We ran rMS-RPBEl on cubic Laves phase YIr2 and found that its cell volume (24 atoms) is 425.5 Å³. We ran PET-MAD-S 1.6+D3(BJ) (machine-learned potential) on delta-TaNO and found that its unit cell volume is 154.1 Å³ and its number of formula units Z is 4. When orthorhombic NaNbF3 (No. 74) is calculated with r²SCAN (remark: doubtful: the cells may be in different spin or electronic states, so their differences needn't come from the stated change), the unit-cell volume is 250.8 Å³, the number of formula units Z is 4 and the volume per atom is 12.54 Å³. When triclinic Ba11Hf5S23 (No. 2) is calculated with r²SCAN+rVV10, the conventional cell volume is 2146 Å³ and the number of atoms in the cell is 78. When hexagonal Ga2AlN3 (No. 186) is calculated with AM05, the cell volume is 132.6 Å³ and the number of atoms in the cell is 12. When La3BiTe2 (C2/m) is calculated with HSE06, the unit cell volume is 415.0 Å³, the number of atoms in the cell is 12 and the volume per atom is 34.58 Å³. When PbHg4S5 (P3m1) is calculated with r²SCAN, the unit cell volume (Z = 2) is 555.7 Å³. We ran r²SCAN on orthorhombic Cd4SSe2Te (No. 47) and found that its cell volume is 189.2 Å³ and its number of formula units Z is 1.